Calculated properties

Compound & Symmetry & Functional & Result \\
\hline
B1 InN & - & DFT (LDA) & cell volume V 98.14 Å³; number of atoms in the cell 8 \\
LaRuRhPt3 & Imma, orthorhombic & DFT-HSE06 & cell volume V (24 atoms) 430.2 Å³ \\